First-principles data

Formula; Space group; Functional; Remark; Result
HfTe5; Cmcm; PET-MAD-S 1.6+D3(BJ) (machine-learned potential); -; volume of the unit cell (24 atoms) 794.4 Å³
YPd₂Al₃; P6/mmm, #191; PBE; -; "volume of the unit cell 106.5 Å³; number of atoms in the cell 6"
BaAs2H8; C2/m; HSE06+D3; doubtful: it relaxed to a cell whose proportions differ from the given one's by over 8%; volume of the unit cell (22 atoms) 363.4 Å³
K₄OI₂; I4/mmm, #139; PET-OMAD-S (machine-learned potential); -; volume of the unit cell (Z = 2) 474.7 Å³
HfCoNiSi2; I-4m2; SevenNet-l3i5 (machine-learned potential); -; "volume of the unit cell 135.0 Å³; number of atoms in the cell 10"
FeCo2Ni5; Cmmm; MEAM (force field); -; "volume of the unit cell 178.1 Å³; number of atoms in the cell 16"
CsScHf₃N₅; R3m, #160; r2SCAN; -; "volume of the unit cell (hexagonal axes) 411.3 Å³; number of atoms in the cell 30"
Ta4Zr3W; P4/mmm; PET-OMAD-S (machine-learned potential); -; volume of the unit cell (8 atoms) 150.6 Å³
Li₂BaTiO₄; I4̄2m, #121; PBEsol+D3(BJ); -; "volume of the unit cell 201.5 Å³; number of atoms in the cell 16; volume per atom 12.60 Å³"
TaAuZn₂; Fm3̄m, #225; HSEsol+SOC; -; volume of the unit cell (Z = 4) 243.3 Å³
TiCoNi₂Al₂; Amm2, #38; PET-OMat-S (machine-learned potential); -; "volume of the unit cell 151.6 Å³; number of formula units Z 2"
GdAu3O6; C2/m; r2SCAN; -; volume of the unit cell (40 atoms) 570.0 Å³
TaVMo₂P₄; Pmm2, #25; r2SCAN; -; volume of the unit cell (Z = 1) 116.0 Å³
CoAl3O6; R3; r²SCAN+U; -; "volume of the unit cell (hexagonal axes) 255.6 Å³; number of formula units Z 3"
Sc2Ni2Zn; P4/mbm; r2SCAN; -; volume of the unit cell (10 atoms) 157.9 Å³
La8Bi7IO32; P1; r2SCAN; -; volume of the unit cell (48 atoms) 718.6 Å³
tetragonal BaTiO₃; -; SevenNet-0 (machine-learned potential); -; "volume of the unit cell 67.90 Å³; number of formula units Z 1; volume per atom 13.58 Å³"
K3RbMg4Bi4; I4mm; r2SCAN; -; "volume of the unit cell 823.0 Å³; number of formula units Z 2"
Mg2N2S; C2/m; r2SCAN; -; "volume of the unit cell (Z = 2) 134.1 Å³; volume per atom 13.41 Å³"
BaSrTiSe4; P21/m; PBEsol; -; "volume of the unit cell (14 atoms) 405.6 Å³; volume per atom 28.97 Å³"
MnPtAu2; P4/mmm; PBEsol; not the ground state; "volume of the unit cell 63.01 Å³; number of atoms in the cell 4"
MoW₅Co₂; P4̄m2, #115; SevenNet-0 (machine-learned potential); -; "volume of the unit cell 119.0 Å³; number of atoms in the cell 8"
ZrNiSi; I4/mmm, #139; r2SCAN; -; "volume of the unit cell (12 atoms) 180.9 Å³; volume per atom 15.07 Å³"
columbite MnNb₂O₆; -; r²SCAN+D3; D3 may have made this false; "volume of the unit cell (Z = 4) 418.3 Å³; volume per atom 11.62 Å³"